Computed values

- BiY$_6$O$_{12}$ (R$\bar{3}$): DFT-r2SCAN magnetic moment 0.1 μB/atom